formula	space group	method	remark	result
monoclinic Ga4N3P	Cm, #8	PBEsol	doubtful: it relaxed to a cell whose proportions differ from the given one's by over 8%	unit-cell volume 218.7 Å³; number of atoms in the cell 16
cubic BN3Zr4	Pm-3m, #221	r²SCAN	-	unit-cell volume 101.0 Å³; number of atoms in the cell 8
Ga2PSb	I-42d	PBEsol	-	unit-cell volume (16 atoms) 382.3 Å³
YCuC	P42/mmc	PET-OMat-S (machine-learned potential)	-	unit-cell volume 95.55 Å³; number of atoms in the cell 6
trigonal IrOSr6	P-31m, #162	HISS	-	unit-cell volume (8 atoms) 324.4 Å³; volume per atom 40.54 Å³
orthorhombic Al2AuCaZn	Imm2, #44	r²SCAN	-	unit-cell volume (10 atoms) 199.2 Å³
WFe2Ni	I4/mmm	r²SCAN	-	unit-cell volume 96.99 Å³; number of atoms in the cell 8; volume per atom 12.12 Å³
K7LiPb8O12	R3	r²SCAN	-	unit-cell volume (hexagonal axes) 1793 Å³; number of atoms in the cell 84
tetragonal B2Fe2Mn	P4/mbm, #127	r²SCAN	-	unit-cell volume 89.30 Å³; number of atoms in the cell 10; volume per atom 8.930 Å³
tetragonal Be2Cd3S4Te	I-4m2, #119	PBEsol	-	unit-cell volume 432.0 Å³; number of formula units Z 2; volume per atom 21.60 Å³
tetragonal Cl5K2Mn	I4mm, #107	r2SCAN+U+rVV10	-	unit-cell volume (16 atoms) 446.6 Å³
tetragonal HfN5Y4	I4/m, #87	BEEF-vdW	-	unit-cell volume 280.5 Å³; number of atoms in the cell 20; volume per atom 14.03 Å³